Simulation summary

With MACE-MPA-0 (machine-learned potential), we obtain for Li2TaNbO6 (space group #225) a volume of the unit cell of 503.5 Å³ and a number of formula units Z of 4.
Calculations on Mg4Cd2Te5Se (space group #1) with LDA yield a unit cell volume (Z = 1) of 376.3 Å³ and a volume per atom of 31.36 Å³.